Simulation summary

Calculations on Rb2CuNiCl6 (space group I4/mmm) with HSE06 yield a magnitude of the largest Ni magnetic moment within atomic spheres of 1.65 μ_B and a magnitude of the largest Cu magnetic moment within atomic spheres of 0.61 μ_B. With HSE06, we obtain for Cs2NaNiBr6 (space group P-3m1) a magnitude of the largest Ni magnetic moment within atomic spheres of 1.45 μ_B.